Calculated properties

Crystal	Space group	System	Theory	Remark	Result
rhombohedral KBiGa2I6	R3	-	r²SCAN+rVV10	-	field gradient Vzz (K) 0.083 ×10²¹ V/m²; field gradient's asymmetry (K) 0.00; quadrupole coupling size (K) 0.122 MHz; highest NQR line (K) 0.061 MHz; field gradient Vzz (Bi) -0.61 ×10²¹ V/m²; field gradient's asymmetry (Bi) 0.00
orthorhombic Ni2Pd3Au	Amm2	-	DFT (r2SCAN)	-	energy of formation -0.02 eV/atom
HgIn2Te	R-3m	(10-11) surface	r²SCAN+rVV10	-	surface energy 0.50 J/m2
GaAs0.3125Sb0.6875/In0.8125Ga0.1875As heterostructure, strained to InP (001)	-	-	HSE06+SOC	-	electron barrier from the first layer into the second -0.704 eV; hole barrier from the first layer into the second 0.474 eV; calculated first layer's gap 0.652 eV; calculated second layer's gap 0.421 eV
triclinic C18H11BF5NO	P-1	-	r²SCAN+rVV10	-	energy above hull 236 meV/atom; cohesive energy 5.44 eV/atom; density 1.67 g/cm³
ScAsS	Pnma	neutral Sc vacancy, Sc-rich	DFT (r2SCAN)	-	defect formation energy 5.64 eV
orthorhombic Er2HfS5	Pnma	sulfur-site vacancy, Wyckoff position 8d at (0.1, 0.04, 0.66), chemical potential limit that minimizes the defect formation energy	r²SCAN with HSE06 band edges	further charges may be stable	formation energy with Fermi level at valence band top (charge +2) -1.84 eV; formation energy with Fermi level at valence band top (charge +1) -0.14 eV
rhombohedral Sc2SbS	R-3m	-	DFT (r2SCAN)	-	energy of formation -1.56 eV/atom
Ba7Tl3O2	Cmmm	-	DFT (r2SCAN)	-	nearest neighbours (Ba–O) 2.68 Å; nearest neighbours (Tl–Tl) 3.63 Å; nearest neighbours (Ba–Tl) 3.65 Å
tetragonal CaAgSn2	P4/mmm	-	DFT (r2SCAN)	-	absorption of a small sphere in water (400 to 700 nm) 14 μm²/μm³; absorption of a small sphere in water (700 to 1350 nm) 3.7 μm²/μm³
Ag2InGaS4	I-4	-	BSE on r²SCAN	-	linear dichroism of the S K edge 0.06 Mb; depth of the S K edge's first peak under the conduction band by the Bethe-Salpeter equation -0.6 eV
rhombohedral LaAl3(BO3)4	R32	free carriers (electrons)	HSE06+SOC	-	highest power factor over relaxation time (300 K) 11 ×10¹⁰ W/(m K² s); highest power factor over relaxation time (600 K) 23 ×10¹⁰ W/(m K² s); highest power factor over relaxation time (900 K) 27 ×10¹⁰ W/(m K² s)